We ran DFT (r2SCAN) on Zn₂Au₃Ca (space group Cmcm, no. 63) and found that its real part of the dielectric constant at a wavelength of 633 nm is -14 and its ε″(633 nm) is 18.
We ran r2SCAN+rVV10 with HSE06 band edges on Ar (111) on a MgAl₂C₂ (0001) substrate, fit 2 and found that its valence band step from MgAl₂C₂ to Ar is -6.89 eV and its conduction band step from MgAl₂C₂ to Ar is 0.997 eV.
When Y5W2C7 (space group Cmmm) is calculated with DFT (r2SCAN), the Y 4d partial density of states at the Fermi level per eV per Y atom is 0.19, the W 5d partial density of states at the Fermi level per eV per W atom is 0.44 and the C 2p partial density of states at the Fermi level per eV per C atom is 0.057.
We ran DFT (r2SCAN) on CuRh₃La₂Si₄ (space group P4̄m2, no. 115) and found that its real part of the dielectric constant at a wavelength of 633 nm is -4.4 and its ε″(633 nm) is 12.
When GeP (space group R3m) (at 600 K) is calculated with r2SCAN+rVV10, the 50% quantile of the κ_L-weighted phonon frequency distribution for a 100 nm grain size is 98 cm^-1 and the 90% quantile of the κ_L-weighted phonon frequency distribution for a 100 nm grain size is 153 cm^-1.
When U₃NiO₁₀ (space group P1̄, no. 2) is calculated with r2SCAN+U, the stiffness matrix element C45 is 14.2 GPa, the stiffness matrix element C46 is -30.5 GPa and the stiffness matrix element C56 is -33.6 GPa.
We ran r2SCAN+rVV10 on matlockite-type barium fluoroiodide (space group P4/nmm, no. 129) and found that its distance to the convex hull is 0.0 meV per atom, its E_coh is 4.76 eV atom⁻¹, its D_calc is 5.50 g/cm³ and its formation enthalpy with spin-orbit coupling is -3.229 eV atom⁻¹. Measurements on BaIF (P4/nmm) find a density of 5.45 g/cm³ (Eu-doped).
We ran rVV10 on InTl₃H₄S₄ (space group P1, no. 1) and found that its avg. distance from Tl to its 4 NNs is 2.737 Å.
We ran hybrid DFT (HSE06) on a neutral Al vacancy (5-fold site) in LaPtPdAl2 (space group P4/nmm) (30-atom cell, from the pure elements) (remark: doubtful: it includes the strain energy of another functional's geometry) and found that its E_f is 1.87 eV.
We ran DFT (r2SCAN) on the (011) surface plane of LaPO₄ (lanthanum phosphate) (space group P2₁/c, no. 14) and found that its surface energy is 0.62 J/m^2.
When CaFe2CmO6 (space group P-1) is calculated with r2SCAN+U, the distance to the convex hull is 2 meV per atom, the D_calc is 7.25 g/cm³, the net magnetic moment is 0.00 μB per formula unit and the formation enthalpy with spin-orbit coupling is -2.466 eV atom⁻¹.
When AlSi₂ON₃ (space group P2₁/m, no. 11) (temperature: 300, grain: 20) is calculated with DFT (r2SCAN), the phonon thermal conductivity along the c axis at room temperature from r2SCAN Boltzmann transport calculations is 80.71 W/m-K.
When MgGeO3 (space group P21/c) is calculated with DFT (r2SCAN), the shear modulus μ is 64 GPa and the Young's modulus is 164 GPa.
When Sn₃Pd₂Ca₂ (space group C2/m, no. 12) is calculated with DFT (r2SCAN), the mean Bader effective charge Q_B of Ca is 1.38 e, the mean Bader effective charge Q_B of Pd is -1.03 e and the mean Bader effective charge Q_B of Sn is -0.23 e.
We ran r2SCAN+rVV10 on double perovskite YbNaCs₂Cl₆ and found that its mean Bader effective charge Q_B of Cs is 0.88 e, its mean Bader effective charge Q_B of Na is 0.88 e, its mean Bader effective charge Q_B of Yb is 2.06 e and its mean Bader effective charge Q_B of Cl is -0.78 e.
When Ca₅AsN₅ (space group Pbcm, no. 57) is calculated with DFT (r2SCAN), the distance to the convex hull is 0.0 meV per atom, the E_coh is 4.33 eV atom⁻¹ and the D_calc is 3.41 g/cm³.
When RuVB (space group P6̄2m, no. 189) is calculated with DFT (r2SCAN), the shear modulus μ is 172 GPa, the Young's modulus is 433 GPa, the Poisson ratio (ν) is 0.26, the D_calc is 8.39 g/cm³, the bulk modulus under hydrostatic loading is 295 GPa and the universal anisotropy index A^U is 0.07.
When LaRuSbO6 (space group P312) is calculated with MACE-MPA-0 (machine-learned potential), the enthalpy of formation is -2.06 eV atom⁻¹.
When Mn₂K₃Br₃Cl₄ (space group Immm, no. 71) is calculated with hybrid DFT (HSE06), the maximum absolute local magnetic moment on Mn (atomic-sphere integration) is 4.41 Bohr magnetons.
When LaBa₃O₄ (space group C2/m, no. 12) is calculated with hybrid DFT (HSE06), the min. optical phonon freq. at Γ (imag. as negative) is 75.96 cm^-1.
When GaAuBa₂Te₅ (space group Cmc2₁, no. 36) is calculated with r2SCAN+rVV10, the Ga–Te nearest-neighbor distance is 2.61 Å, the Au–Te nearest-neighbor distance is 2.84 Å, the closest Te–Te contact distance is 2.94 Å and the Ba–Te nearest-neighbor distance is 3.43 Å.
When CdCuPr (space group P6̄2m, no. 189) is calculated with DFT (r2SCAN), the density of states at the Fermi level is 0.87 per eV per atom.
When Al₉CuAg₂ (space group P3̄m1, no. 164) is calculated with DFT (PBEsol), the bulk modulus is 94 GPa.
When valence-band holes in HgAg₂GeTe₄ (space group I4̄, no. 82) is calculated with r2SCAN with spin–orbit coupling (remark: The undoped crystal's own electrons and holes change the coefficient by 10 μV/K or more up to 10¹⁹ per cm³ at 300 K, up to 10¹⁹ at 600 K and up to 10²⁰ at 900 K, and the second set's often at heavier doping and lower temperature too. Those values, of which some even have their sign reversed, hang on the gap, and on giving electrons and holes the same relaxation time. r2SCAN usually makes a gap too narrow. HSE06 gives these bands a gap of 0.33 eV), the peak thermoelectric power factor per relaxation time at room temperature is 4.7 ×10¹⁰ W/(m K² s), the peak thermoelectric power factor per relaxation time at 600 K is 16 ×10¹⁰ W/(m K² s) and the peak thermoelectric power factor per relaxation time at 900 K is 31 ×10¹⁰ W/(m K² s).
When TcLiKCl₆ (space group P3̄1c, no. 163) is calculated with r2SCAN+rVV10, the stiffness matrix element C11 is 35.3 GPa, the stiffness matrix element C12 is 14.6 GPa, the stiffness matrix element C13 is 13.6 GPa, the stiffness matrix element C33 is 18.9 GPa, the stiffness matrix element C44 is 10.6 GPa and the stiffness matrix element C15 is 5.5 GPa.
When Ca5Al2Sb6 (space group Pbam) (at 300 K) is calculated with r2SCAN+rVV10, the frequency at which the normalised accumulated lattice thermal conductivity reaches 50% is 40 cm^-1 and the frequency at which the normalised accumulated lattice thermal conductivity reaches 90% is 92 cm^-1.
When a La_Sr center in La₂SrO₄ (space group Fd3̄m, no. 227) (at the chemical potential limit most favorable to the defect) is calculated with r2SCAN with HSE06 band edges (remark: further charges may be stable), the formation energy (charge +1, Fermi level at VBM) is -4.13 eV and the formation energy (charge -1, Fermi level at VBM) is 6.08 eV.
We ran hybrid DFT (HSE06) on TiGaIn₂Br₆ (space group P1̄, no. 2) and found that its computed band-gap energy is 2.07 eV.
We ran DFT (PBEsol) on ThOSe (space group P4/nmm) and found that its enthalpy of formation is -2.97 eV atom⁻¹.
We ran r2SCAN+rVV10 on Pm-3m ScPt(110) on I-42d ZnSnAs2(110) (remark: this method failed a lab check: work of separation) and found that its separation work is 1.92 J/m^2.
We ran HISS on Ga₂V₂Y (space group I4/mmm, no. 139) (P = 10 GPa) and found that its min. optical phonon freq. at Γ (imag. as negative) is 163.7 cm^-1.
We ran hybrid DFT (HSE06) on XeF₄ (xenon tetrafluoride) (space group P2₁/c, no. 14) and found that its computed band-gap energy is 4.91 eV.